formula	space group	system	theory	remark	net magnetic moment μ [Bohr magnetons per atom]
triclinic Ca8La8Fe8RhSn7O48	P1	-	r²SCAN+U	the magnetic order is undecided	0.0
triclinic PbThMo10Re2Se4S12	P-1	-	r2SCAN	-	0.0
Co3Ni	P4/mmm	-	r2SCAN	-	1.6
rosiaite-type NiSb2O6	-	at p = 6 GPa	revTPSS	-	0.2
VCo2Pt8	C2/m	-	r2SCAN	-	0.4
monoclinic AlCrCl6	C2	-	r²SCAN+U+rVV10	-	0.4
monoclinic Sc4ZnGa	C2/m	-	r2SCAN	-	0.0
rhombohedral AlCrV2O6	R3	-	r²SCAN+U	-	0.1
orthorhombic Ti11Au4Zn9	Cmmm	-	r2SCAN	-	0.1
Rb3U2O7	Cmcm	-	r²SCAN+U	-	0.1
monoclinic Mn16Rh15AgSi16	Cm	-	PBEsol	-	1.1
6H-BaCrO3	-	-	r²SCAN+U	-	0.0